| compound | space group | method | remark | result |
|---|---|---|---|---|
| Ge2Na6Se7 | C2/c, #15 | r²SCAN+rVV10 | - | magnetic moment 0.00 μB/formula unit |
| Ca3Mn2O8 | R-3m, #166 | SCAN | other calculations of this phase find no net moment | net magnetic moment 4.00 μB per formula unit |